Computed values

We ran HSE06 hybrid DFT on ZnY2GeN4 (space group I-42m) and found that its computed VBM–CBM gap is 1.9 eV.
We ran HSE06+D3 on Sb2Se2Te (space group R3m) (sheared by +2.4% between the [11-20] and [0001] axes) and found that its computed VBM–CBM gap is 0.6 eV.
We ran PBEsol+DMFT on the (110) inverse Heusler Fe2CoSi surface (space group F-43m) (film 7.8 angstroms in thickness) and found that its computed VBM–CBM gap is 0.0 eV.
We ran DD-RSH-CAM on SrSnV2O8 (space group P-3m1) and found that its computed VBM–CBM gap is 6.9 eV.
When MgZrPd2Ga2 (space group P-3m1) is calculated with r2SCAN meta-GGA, the computed VBM–CBM gap is 0.0 eV.
When Al2GeO5 (space group Cc) is calculated with HSE06 hybrid DFT, the computed VBM–CBM gap is 6.1 eV.
When Sr2La2MgTi3O12 (space group P21/c) is calculated with HSE06 hybrid DFT, the computed VBM–CBM gap is 3.3 eV.
We ran GW (G0W0@r²SCAN) on LiCu2VSe4 (space group P-42m) (start: r²SCAN) and found that its computed VBM–CBM gap is 1.5 eV.